cubic AlLiF6 (space group Fm-3m)
functional: SevenNet-l3i5 (machine-learned potential)
unit cell volume: 455.6 Å³
number of formula units Z: 4
volume per atom: 14.24 Å³

BiBPAs (space group R3m)
functional: PET-OMAD-S (machine-learned potential)
unit cell volume (hexagonal axes, Z = 3): 255.1 Å³

orthorhombic La5YAl6 (space group Immm)
functional: r2SCAN
unit cell volume: 645.6 Å³
number of atoms in the cell: 24

W3MoSi2 (space group Fmm2)
functional: CHGNet 0.3.0 (machine-learned potential)
unit-cell volume (24 atoms): 351.7 Å³

cubic RhSn2 (space group Fm-3m)
functional: HSE06
unit cell volume (12 atoms): 252.2 Å³

K3H2F (space group P-3m1)
functional: SevenNet-0 (machine-learned potential)
volume of the conventional unit cell (6 atoms): 130.9 Å³
volume per atom: 21.81 Å³

trigonal Sn2HfS3Se3 (space group P3m1)
functional: r2SCAN+D3(BJ)
unit cell volume: 219.5 Å³
number of formula units Z: 1
volume per atom: 24.39 Å³

GeHf5N8 (space group Pm)
functional: PET-MAD-S 1.6 (machine-learned potential)
cell volume V (Z = 1): 213.1 Å³
volume per atom: 15.22 Å³

Mn2FeB2 (space group P4/mbm)
functional: r2SCAN
unit-cell volume: 89.30 Å³
number of atoms in the cell: 10

monoclinic Hg2MnF6 (space group C2/c)
functional: r2SCAN+U+rVV10
volume of the unit cell: 1007 Å³
number of atoms in the cell: 72
volume per atom: 13.98 Å³

rhombohedral PbSiP2 (space group R3m)
functional: PET-MAD-S 1.6+D3(BJ) (machine-learned potential)
cell volume (hexagonal axes): 318.8 Å³
number of atoms in the cell: 12

SiHF3 (space group P21/c)
functional: r2SCAN+D4
unit cell volume (20 atoms): 284.4 Å³

monoclinic Ti4CoIrNi2Si4 (space group Pm)
functional: r2SCAN
unit cell volume: 159.8 Å³
number of atoms in the cell: 12

trigonal Ga3AlN2As2 (space group P3m1)
functional: PET-OMat-S (machine-learned potential)
volume of the conventional unit cell (8 atoms): 135.4 Å³

rhombohedral FeCoPtNi (space group R3m)
functional: PET-OMat-S (machine-learned potential)
volume of the conventional unit cell (hexagonal axes, 12 atoms): 151.2 Å³

trigonal arsenious oxide (As2O3) (space group P31c)
functional: HSE06
cell volume (20 atoms): 332.8 Å³

half-Heusler TiFeSb
functional: r2SCAN
volume of the conventional unit cell: 215.8 Å³
number of formula units Z: 4

tetragonal GdNi4As2 (space group P4_2/mnm)
functional: r2SCAN
unit-cell volume (14 atoms): 196.3 Å³

trigonal GaAlNP (space group P3m1)
functional: PET-OMat-S (machine-learned potential)
unit-cell volume: 61.76 Å³
number of atoms in the cell: 4

cubic NbMnRuZn (space group F-43m)
functional: r2SCAN
unit-cell volume: 233.4 Å³
number of atoms in the cell: 16

cubic elemental magnesium (Mg) (space group Pm-3n)
functional: r2SCAN+rVV10
conventional cell volume (8 atoms): 181.8 Å³
volume per atom: 22.72 Å³

Sc4AlN5 (space group I4/m)
functional: r2SCAN
unit cell volume: 216.4 Å³
number of formula units Z: 2

monoclinic Na2PdF4 (space group P2_1/c)
functional: PBEsol
volume of the conventional unit cell (14 atoms): 194.7 Å³

orthorhombic Ta2Al3 (space group Cmcm)
functional: EAM (force field)
remark: doubtful: it relaxed to a cell whose proportions differ from the given one's by over 8%
unit cell volume: 362.3 Å³
number of formula units Z: 4
volume per atom: 18.12 Å³

rhombohedral W4Nb (space group R-3m)
functional: r2SCAN
cell volume V (hexagonal axes): 243.7 Å³
number of atoms in the cell: 15

rhombohedral Fe6Ni2Al (space group R-3)
functional: r2SCAN
cell volume (hexagonal axes): 314.3 Å³
number of formula units Z: 3
volume per atom: 11.64 Å³

orthorhombic TaMoRuPt (space group Ama2)
functional: SevenNet-0 (machine-learned potential)
unit cell volume: 255.2 Å³
number of atoms in the cell: 16

ZnMg3S4 (space group Fmm2)
functional: PBEsol
unit cell volume (32 atoms): 693.8 Å³

ScAlO3 (space group C2/m)
functional: SevenNet-0 (machine-learned potential)
unit cell volume: 213.0 Å³
number of formula units Z: 4

tetragonal Cr4CoGaSi2 (space group I4/mcm)
functional: r2SCAN
unit cell volume (32 atoms): 413.1 Å³
volume per atom: 12.91 Å³

tetragonal Sr2CdInBi4 (space group I-4m2)
functional: PBE
volume of the conventional unit cell: 513.7 Å³
number of formula units Z: 2

tetragonal Ba2ThF8 (space group I4/mmm)
functional: r2SCAN
volume of the unit cell (Z = 2): 452.1 Å³